Formula & Symmetry & Method & Result \\
\hline
monoclinic Cu$_{2}$SiS$_{3}$ & - & r²SCAN & nearest neighbours (Si–S) 2.10 Å; nearest neighbours (Cu–S) 2.27 Å \\
K4Mg3Cl10 & I4/mmm & r²SCAN+rVV10 & nearest neighbours (Mg–Cl) 2.45 Å; nearest neighbours (K–Cl) 3.06 Å \\
Ti$_{6}$Ir$_{5}$Pd & C2/m & r²SCAN & nearest neighbours (Ti–Ir) 2.63 Å; nearest neighbours (Ti–Pd) 2.71 Å \\
C12H24Br2N6S3Zn & R3 & r²SCAN+rVV10 & nearest neighbours (Zn–Br) 2.49 Å \\
CoRh$_{3}$ & P$\bar{6}$m2 & r²SCAN & nearest neighbours (Co–Rh) 2.56 Å; nearest neighbours (Rh–Rh) 2.67 Å \\
Fr2ZnBr4 & P21/m & r²SCAN+rVV10 & nearest neighbours (Zn–Br) 2.40 Å; nearest neighbours (Fr–Br) 3.60 Å \\
C$_{4}$H$_{8}$Cl$_{2}$O$_{2}$Sn & P2$_{1}$/c & r²SCAN+rVV10 & nearest neighbours (H–C) 1.09 Å; nearest neighbours (C–O) 1.25 Å; nearest neighbours (C–Cl) 1.77 Å; nearest neighbours (Sn–C) 2.11 Å; nearest neighbours (Sn–Cl) 2.39 Å \\
(N$_{2}$H$_{5}$)(N$_{5}$) & P2$_{1}$/c & r²SCAN+rVV10 & nearest neighbours (N–H) 1.02 Å; nearest neighbours (N–N) 1.31 Å \\